Task: estimate the PBEsol result for CoPd (space group P4/nmm).
Answer: magnetic moment 2.07 μB per formula unit

Task: estimate the HSE06+D3 result for Bi3Sc2IrO9 (space group P-3).
Answer: total magnetic moment 0.00 μB per formula unit

Q: What does r2SCAN give for Bi4W3O15 (space group Ima2)?
A: The magnetic moment is 0.00 μB/formula unit.

Task: estimate the r2SCAN+rVV10 result for Na2MnGe2Se6 (space group I4/mcm) (remark: in its own antiferromagnetic order).
Answer: total magnetic moment 0.00 μB per formula unit

Task: estimate the r2SCAN+rVV10 result for Ca2O(OH)2 (space group R-3m).
Answer: total magnetic moment 0.00 μB per formula unit

Task: estimate the r2SCAN result for URhIn5 (space group P4/mmm).
Answer: magnetic moment 0.00 μB/formula unit

Task: estimate the r2SCAN result for Ce2MoO6 (space group I-42m) (remark: another spin order may be lower).
Answer: magnetic moment 2.00 μB/formula unit

Task: estimate the r2SCAN result for In7Ge3 (space group P-3).
Answer: net moment 0.00 μB/formula unit

Q: What does r2SCAN give for FeSi-type PtAl?
A: The total magnetic moment is 0.00 μB per formula unit.

Task: estimate the r2SCAN+U result for LaY3Cr4O12 (space group Pm).
Answer: net moment per formula unit 0.00 μB

Task: estimate the r2SCAN+U result for Ag4Fe3O7 (space group R-3) (remark: the magnetic order is undecided).
Answer: magnetic moment 1.00 μB/formula unit

Task: estimate the PBEsol result for Fe2CoNi5 (space group Cmmm) (remark: another spin order may be lower).
Answer: total magnetic moment 10.15 μB/formula unit

Task: estimate the r2SCAN+rVV10 result for K2Na2ZnAs2 (space group R-3m).
Answer: net moment per formula unit 0.00 μB

Task: estimate the r2SCAN result for SrLa3V4O16 (space group P-4m2).
Answer: net magnetic moment 1.00 μB per formula unit

Task: estimate the r2SCAN result for Na3GeTaSi3O12 (space group Ia-3).
Answer: magnetic moment per formula unit 0.00 μB

Q: What does WC give for bismuth ferrite (BiFeO3) (space group R3c) (remark: not the ground state)?
A: The net magnetic moment per f.u. is 3.49 Bohr magnetons.

Task: estimate the r2SCAN result for NpRh3Zn2 (space group P-3m1).
Answer: magnetic moment 3.19 μB/formula unit

Q: What does r2SCAN give for Y12Co6Te (space group Im-3)?
A: The total spin moment per formula unit is 1.96 μB.

Q: What does HSE06 give for LuInO3 (space group R-3)?
A: The magnetic moment per formula unit is 0.00 μB.

Task: estimate the r2SCAN+U result for NaCu3F7 (space group C2/c).
Answer: magnetic moment 0.00 μB/formula unit

Task: estimate the r2SCAN result for zinc gallate (ZnGa2O4) (space group R3m).
Answer: magnetic moment per formula unit 0.00 μB

Task: estimate the r2SCAN+rVV10 result for Sc3SbTe2 (space group C2/m).
Answer: total spin moment 0.00 μB/formula unit

Task: estimate the r2SCAN result for Ti3MoZn (space group I4mm).
Answer: total magnetic moment 0.00 μB/formula unit

Task: estimate the r2SCAN+U result for MgGaVO4 (space group Imma).
Answer: magnetic moment 0.00 μB per formula unit

Task: estimate the r2SCAN result for TaNb12Al3 (space group Pmmm).
Answer: total spin moment per formula unit 0.00 μB

Task: estimate the HSE06 result for LaGeBO5 (space group P31).
Answer: magnetic moment 0.00 μB/formula unit

Q: What does r2SCAN+rVV10 give for SrNi2Ge (space group P6_3/mmc)?
A: The total magnetic moment is 0.00 μB per formula unit.

Q: What does r2SCAN give for WRe2C2 (space group P6_3/mmc)?
A: The total magnetic moment per formula unit is 0.00 μB.

Q: What does r2SCAN+rVV10 give for MgBe3Se4 (space group Pm)?
A: The net magnetic moment is 0.00 μB per formula unit.

Q: What does HSE06 give for Ti2(PO4)3 (space group R-3c)?
A: The total spin moment is 1.00 μB/formula unit.

Q: What does r2SCAN+U+rVV10 give for PbMnO(BO3) (space group Pnma)?
A: The net magnetic moment is 4.00 μB per formula unit.

Q: What does HSE06+D3 give for AgAl3As2Se2 (space group P-4m2)?
A: The total spin moment per formula unit is 0.00 μB.